We ran r2SCAN+SOC on negative charge carriers (e⁻) in SrY2O4 (#63) and found that its Seebeck coefficient (1e+18 cm⁻³ doping, 900 K) is -607 μV K⁻¹, its Seebeck coefficient (1e+19 cm⁻³ doping, 900 K) is -409 μV K⁻¹, its Seebeck coefficient (1e+20 cm⁻³ doping, 900 K) is -218 μV K⁻¹ and its Seebeck coefficient (1e+21 cm⁻³ doping, 900 K) is -72 μV K⁻¹.

We ran r2SCAN on HfTi4Ta (#12) and found that its Hf 5d orbital occupancy per atom is 3.2, its EF-referenced center of mass of the occupied Hf 5d partial DOS is -1.44 eV, its Ti 3d orbital occupancy per atom is 2.9, its EF-referenced center of mass of the occupied Ti 3d partial DOS is -1.11 eV, its Ta 5d orbital occupancy per atom is 4.2 and its EF-referenced center of mass of the occupied Ta 5d partial DOS is -1.52 eV.

When ScTiCoRh (#99) is calculated with r2SCAN, the magnetic moment per atom is 0.25 Bohr magnetons per atom.

We ran r2SCAN on Sc6P2SeS3 (C2/m) and found that its interband ε2 at 0.5 eV is 83, its interband ε2 at 0.75 eV is 23, its interband ε2 at 1 eV is 8.5, its interband ε2 at 1.25 eV is 5.1, its interband ε2 at 1.5 eV is 3.3 and its interband ε2 at 2 eV is 2.3.

When MgGaAlTe2Se2 (C2) is calculated with r2SCAN+rVV10, the bulk modulus under hydrostatic loading is 36.3 GPa.

We ran r2SCAN+U on MgCrF4 (#15) (at 600 K) and found that its lattice thermal conductivity along the a axis within a single 100 nm grain is 2.8 W/(m K), its lattice contribution to the thermal conductivity along b within one grain of size 100 nm is 1.2 W/(m K) and its intragrain lattice thermal conductivity along c for a grain size of 100 nm is 2.8 W/(m K).

We ran HSE06+SOC on negative charge carriers (e⁻) in CaAg2GeSe4 (#23) and found that its maximum PF/τ at 300 K with a Seebeck coefficient of at least 100 μV/K in magnitude is 3.7 ×10¹⁰ W/(m K² s), its maximum PF/τ at 600 K with a Seebeck coefficient of at least 100 μV/K in magnitude is 12 ×10¹⁰ W/(m K² s) and its maximum PF/τ at 900 K with a Seebeck coefficient of at least 100 μV/K in magnitude is 33 ×10¹⁰ W/(m K² s).

We ran r2SCAN on Ti6IrBi (Pm-3) and found that its average QTAIM charge of Ti is 0.76 e, its average QTAIM charge of Ir is -3.03 e and its average QTAIM charge of Bi is -1.55 e.